crystal, space group, system, theory, remark, result
Ba2LaNbO6, C2/m, "fluorine at the oxygen position (F(O)), Wyckoff site 4i, x = 0.27, y = 0, z = 0.2", r²SCAN with HSE06 band edges, further charges may be stable, unpaired electrons (charge +1) 0.00; unpaired electrons (charge 0) 1
MgMnO(AsO4), P212121, -, r²SCAN+U, -, site moments (Mn) 3.31 μB
Ag2HgSnSeS3, Cm, recoil-free γ-ray resonance absorption by tin-119, r²SCAN+rVV10, -, isomer shift against CaSnO3 or SnO2 (Sn) 1.51 mm/s; quadrupole splitting (Sn) 0.07 mm/s; field gradient Vzz (Sn) -0.81 ×10²¹ V/m²; field gradient's asymmetry (Sn) 0.58
Y6CTe2, P21/c, -, r²SCAN+rVV10, -, states at the Fermi level 0.74 per eV per atom
GaTi2VO8, Pmma, -, r²SCAN+rVV10, -, density 4.67 g/cm³; energy above competing phases 34 meV/atom; cohesive energy 6.23 eV/atom
Ta4Nb5, I4/mmm, "(100) surface, 4.9 Å film", HSE06, doubtful: it includes the strain energy of another functional's geometry, surface energy 2.5 J/m²
Pd2RhTe6, C2/m, -, r²SCAN+rVV10, -, interband ε2 (0.5 eV) 30; interband ε2 (0.75 eV) 23; interband ε2 (1 eV) 27; interband ε2 (1.25 eV) 29; interband ε2 (1.5 eV) 27; interband ε2 (2 eV) 20
Ni6In2N, Fm-3m, -, HSE06, -, lowest optical phonon at the zone centre (negative if imaginary) 95.89 cm⁻¹
Cs3UBr2Cl6, C2/m, -, r²SCAN+U shifted to the HSE06 gap, -, theoretical onset above band gap 0.01 eV; onset of direct absorption at 10 per μm 2.06 eV; direct absorption at 589 nm 9.0 per μm; efficiency of an ideal solar cell 0.5 μm thick by direct absorption 18.0 %
ordered Mg0.5Zn2.5Pd, Pbam, -, r2SCAN, -, nearest neighbours (Zn–Zn) 2.65 Å; nearest neighbours (Pd–Zn) 2.69 Å; nearest neighbours (Mg–Pd) 2.71 Å
NaZnHP2O7, P-1, temp. 300 K, r2SCAN, -, frequency below which heat is carried (50%) 54 cm-1; frequency below which heat is carried (90%) 234 cm-1
Na5ErMo4O16, I41/a, -, r2SCAN, -, rms displacement along one axis at 298 K (Na) 0.123 Å; rms displacement along one axis at 298 K (Er) 0.079 Å; rms displacement along one axis at 298 K (Mo) 0.086 Å; rms displacement along one axis at 298 K (O) 0.111 Å
Sr4Bi6O19, I23, -, r2SCAN, -, energy above hull 66 meV/atom; cohesive energy 4.17 eV/atom; density 6.91 g/cm³; formation energy with spin-orbit coupling -1.490 eV/atom
stannite Ag2ZnSnS4, -, "nitrogen at the sulfur position (N(S)), at the allowed chemical potentials that minimize its formation energy", r²SCAN with HSE06 band edges, -, formation energy with Fermi level at valence band top (charge +1) 4.21 eV; formation energy with Fermi level at valence band top (charge 0) 3.34 eV; formation energy with Fermi level at valence band top (charge -1) 4.18 eV
Sc2NbZn, P4/mmm, in the Sc2ZrZn lattice, HSE06, -, lowest optical phonon at the zone centre (negative if imaginary) 117.7 cm⁻¹
LaNpF6, Amm2, -, r²SCAN+U, -, site moments (Np) 3.51 μB
TiNiRh2, P4/mmm, -, r2SCAN, -, magnetic moment 0.0 μB per atom
ScPO4, P6422, -, r²SCAN + SOC, -, valence spin splitting 0.00 meV; conduction spin splitting 0.00 meV
MgRh6Al5, Immm, "(011) surface plane, terminated by half a layer of Mg over Rh", r2SCAN, -, work function 3.9 eV
Sn2PtS2Se4, P3m1, "Bi substituting for S (next to 3 Pt), 1 in 8", rVV10, -, substitution energy 0.3 eV
Ta2W3Mo2, R-3m, -, r2SCAN, -, resistivity times mean free path along worst axis 11.9 ×10⁻¹⁶ Ω m²
1:2 ordered perovskite Ba3MgTa2O9, -, -, "an optimally tuned hybrid (PBE-based, with a spin-orbit correction)", -, "theoretical excess of the least direct gap over the band gap, by the optimally tuned hybrid 0.12 eV"
BaPtCu2, R3m, -, r2SCAN, -, states at the Fermi level 0.46 per eV per atom
CuIn2Se3S, P1, -, r²SCAN+rVV10, -, bulk modulus 40 GPa
RhAl7, Fm-3m, -, r2SCAN, -, theoretical band gap 0.0 eV
Bi6SeO12, R-3, "N on O's site, site 18f at 0.04 0.16 0.89", r²SCAN with HSE06 band edges, -, emission width at 300 K (hole capture at charge -1) 0.60 eV
TiMn2P2, I4/mmm, -, r2SCAN, -, formation energy -0.6 eV per atom
BaCu2F8, I-4, -, r2SCAN, -, bulk over shear modulus 3.14; longitudinal sound speed 3.08 km/s; transverse sound speed 1.45 km/s; mean sound speed 1.64 km/s; Debye temperature 200 K; minimum lattice thermal conductivity 0.56 W/(m K)
Cs(N2O3)(NO3), P1, -, r2SCAN, -, density 2.58 g/cm³; energy above competing phases 90 meV/atom; cohesive energy 3.74 eV/atom
SrTaO2N, Pmn21, -, r2SCAN, -, bulk over shear modulus 1.62; longitudinal sound speed 6.02 km/s; transverse sound speed 3.50 km/s; mean sound speed 3.89 km/s; Debye temperature 490 K; minimum lattice thermal conductivity 1.3 W/(m K)
KScS2, R-3m, at 300 K, r2SCAN, -, cubic forces at classical thermal displacements percent of harmonic 19; four phonon percent of heat carrying phonons scattering 9; tunnelling percent of conductivity 2
Y2Zn3Al, Cm, -, r2SCAN, -, shear modulus 51.3 GPa; Young's modulus 125 GPa; Poisson ratio 0.22; density 5.54 g/cm³; hydrostatic bulk modulus 73.6 GPa; universal anisotropy index 0.24